compound & symmetry & system & method & remark & result \\
\hline
orthorhombic YPtMn & Pmma & on the lattice of YNiMn & DFT-HSE06 & - & DOS near E$_{F}$ (about ±0.2 eV) 0.472 states/eV per atom \\
Nb5WCo4 & P4/mmm & +0.75% uniaxial strain along [001] & DFT-r2SCAN & - & DOS near E$_{F}$ (about ±0.2 eV) 1.077 states/eV per atom; strain energy per atom 0.767 meV/atom; uniaxial stress σ (positive in tension) 1.867 GPa \\
Rh2In2Sn & P-3m1 & -3% biaxial strain in the (0001) plane & BLYP & - & DOS near E$_{F}$ (about ±0.2 eV) 0.581 states/eV per atom; average in-plane stress (tensile positive) -2.358 GPa \\
(010) orthorhombic NbPd$_{2}$ surface & Immm & 9.8 Å film & TASK & - & DOS near E$_{F}$ (about ±0.2 eV) 0.762 states/eV per atom \\
Al4As3N & Pm-3m & on the lattice of Ga4As3N & MS-B86bl & doubtful & DOS near E$_{F}$ (about ±0.2 eV) 0.419 states/eV per atom \\
tetragonal Fe$_{4}$Pt$_{5}$ & I4/mmm & - & DFT-HSE06 & - & DOS near E$_{F}$ (about ±0.2 eV) 0.222 states/eV per atom; spin polarisation near the Fermi level -22.42 %; maximum local spin moment 3.597 μB \\
rhombohedral silver indium diselenide & R$\bar{3}$m & +1.5% biaxial strain in the (11-20) plane & optB88-vdW & - & DOS near E$_{F}$ (about ±0.2 eV) 0.332 states/eV per atom; average electron speed at the Fermi level 3.770 10⁵ m/s \\
half-Heusler CoNbSb & F-43m & on the lattice of CoZnSb & MS1 & - & DOS near E$_{F}$ (about ±0.2 eV) 1.170 states/eV per atom; average electron speed at the Fermi level 2.692 10⁵ m/s; maximum local spin moment 0.001 μB \\
tetragonal W$_{2}$RhCu & I4/mmm & - & DFT-PBEsol & - & DOS near E$_{F}$ (about ±0.2 eV) 1.062 states/eV per atom; average electron speed at the Fermi level 3.457 10⁵ m/s; Voigt–Reuss–Hill shear modulus 78.04 GPa; Hill-averaged Young's modulus 214.2 GPa; elastic tensor component C$_{11}$ 326.6 GPa; elastic tensor component C$_{12}$ 308.5 GPa \\
tetragonal SrCu & I4/mmm & - & MS-B86bl & - & DOS near E$_{F}$ (about ±0.2 eV) 0.486 states/eV per atom; relative energy E$_{rel}$ (reference: P63/mmc structure) 97.04 meV/atom \\
monoclinic Sn$_{2}$ZnN & C2/m & - & DFT (LDA) & - & DOS near E$_{F}$ (about ±0.2 eV) 0.311 states/eV per atom; average electron speed at the Fermi level 9.190 10⁵ m/s \\
Ta3Mo2CN4 & P3m1 & - & DFT-PBEsol & - & DOS near E$_{F}$ (about ±0.2 eV) 0.232 states/eV per atom; Voigt–Reuss–Hill shear modulus 235.2 GPa; Hill-averaged Young's modulus 580.1 GPa; elastic tensor component C$_{11}$ 662.4 GPa; elastic tensor component C$_{12}$ 195.9 GPa; elastic tensor component C$_{13}$ 184.3 GPa \\